{"formula": "Ca2Rh5SnSi2", "sg": "P4/mbm", "xc": "DFT (r2SCAN)", "unit cell volume (20 atoms) [Å³]": 330.2}